DFT results

| crystal | symmetry | method | remark | result |
|---|---|---|---|---|
| LaCuIn | P-62m | r2SCAN | - | total spin moment 0.00 μB per formula unit |
| GdPd3H | P4mm | r2SCAN | the magnetic order is undecided | magnetic moment per formula unit 0.00 μB |
| Cs4BaSr3As4O12 | R3 | r2SCAN | - | total spin moment per formula unit 0.00 μB |
| La3InPo6 | Cmc21 | r2SCAN | - | magnetic moment 0.00 μB per formula unit |
| In3TaTe4 | I-43m | r2SCAN | - | magnetic moment 0.00 μB/formula unit |
| TbOF | P4/nmm | r2SCAN | another spin order may be lower | total magnetic moment 6.0 μB/formula unit |
| AgCrSeTe | Cm | PBEsol | another spin order may be lower | total magnetic moment 3.02 μB per formula unit |
| LiYTeSe | R3m | r2SCAN+rVV10 | - | total spin moment per formula unit 0.00 μB |
| Rh2InSn2 | P-3m1 | r2SCAN | - | magnetic moment 0.00 μB per formula unit |
| Ag2ZnF4 | Fd-3m | r2SCAN | - | total spin moment per formula unit 0.00 μB |
| CdNiSnSe4 | I-4 | SCAN+rVV10 | not the ground state | net magnetic moment 2.00 μB per formula unit |
| Ti8Rh7Al15 | Imm2 | r2SCAN | - | magnetic moment 0.00 μB/formula unit |
| NpHBr2 | P63/mmc | r2SCAN+rVV10 | - | magnetic moment per formula unit 0.00 μB |
| NdNi2Si2 | I4/mmm | PBEsol | other calculations of this phase find no net moment | total spin moment per formula unit 3.40 μB |
| MgFe3C | Pm-3m | vdW-DF-C09 | another spin order may be lower | total magnetic moment per formula unit 4.03 μB |
| La2FeGaC | P4/mmm | PBEsol+SOC | another spin order may be lower | total magnetic moment 0.56 μB per formula unit |